First-principles data

With GGA-PBEsol, we obtain for Y2AsO2 [I4/mmm] a unit cell volume of 176.9 Å³, a number of atoms in the cell of 10 and a volume per atom of 17.69 Å³. With r²SCAN, we obtain for ZrFeGe2 [P4/nmm] a unit cell volume of 133.3 Å³ and a number of formula units Z of 2. Calculations on Sc2GeCl2 [R-3m] with rev-vdW-DF2 yield a unit cell volume (hexagonal axes, Z = 3) of 331.8 Å³ and a volume per atom of 22.12 Å³. With r²SCAN, we obtain for HfSiS [P4/nmm] a unit cell volume (6 atoms) of 99.78 Å³. Calculations on SrPdH2 [R-3m] with PET-OMat-S (machine-learned potential) yield a unit cell volume (hexagonal axes, 12 atoms) of 211.5 Å³ and a volume per atom of 17.63 Å³. Calculations on BaPdAg [P63/mmc] with GGA-PBEsol yield a unit cell volume (6 atoms) of 158.6 Å³. Calculations on VNi5 [P-1] with HISS yield a unit cell volume (6 atoms) of 63.01 Å³ and a volume per atom of 10.50 Å³. Calculations on BaSrPbV2O8 [R3m] with PET-MAD-S 1.6+D3(BJ) (machine-learned potential) yield a unit cell volume (hexagonal axes) of 577.8 Å³ and a number of formula units Z of 3. With r2SCAN+D4, we obtain for As2SSe2 [C2/m] a unit cell volume (20 atoms) of 476.2 Å³. With r²SCAN, we obtain for SrPtIn4 [Cmcm] a unit cell volume (24 atoms) of 590.9 Å³. Calculations on Co4AgIr [P4/mmm] with mBEEF yield a unit cell volume of 76.30 Å³, a number of formula units Z of 1 and a volume per atom of 12.72 Å³. Calculations on CsH5P2O8 [P-1] with r²SCAN yield a unit cell volume of 386.9 Å³ and a number of formula units Z of 2. Calculations on Mg4MnCd3S4Te4 [Cm] with SevenNet-0 (machine-learned potential) yield a unit cell volume (Z = 2) of 925.9 Å³. Calculations on CaInGaTe4 [I-4] with GGA-PBEsol yield a unit cell volume (Z = 2) of 448.6 Å³. Calculations on Rb2AgAuF8 [Fmmm] with r²SCAN yield a unit cell volume (48 atoms) of 893.8 Å³. Calculations on Sn2Si7C [R3m] with r²SCAN yield a unit cell volume (hexagonal axes, 30 atoms) of 618.3 Å³. Calculations on Na2N3I [P4/mbm] with r²SCAN yield a unit cell volume of 226.0 Å³ and a number of atoms in the cell of 12. With PET-OMat-S+D3(BJ) (machine-learned potential), we obtain for MgZnSe2 [P3m1] a unit cell volume of 97.14 Å³ and a number of formula units Z of 1. With GGA-PBE, we obtain for Lu3Y2P4 [P-3m1] a unit cell volume (Z = 1) of 211.2 Å³ and a volume per atom of 23.47 Å³. With PET-OMAD-S (machine-learned potential), we obtain for Ag2NiSn [P4/nmm] a unit cell volume of 129.1 Å³ and a number of formula units Z of 2. Calculations on NiAl3 [Pnma] with r²SCAN yield a unit cell volume (16 atoms) of 228.0 Å³. With PET-OMat-S (machine-learned potential), we obtain for Cd2Zn4STe5 [Cm] a unit cell volume of 720.3 Å³, a number of atoms in the cell of 24 and a volume per atom of 30.01 Å³. With r²SCAN, we obtain for Cs2PdCl2F4 [I4/mmm] a unit cell volume of 408.6 Å³ and a number of formula units Z of 2. With MACE-MPA-0+D3(BJ) (machine-learned potential), we obtain for InClBr2 [Cm] a unit cell volume of 480.6 Å³ and a number of formula units Z of 4.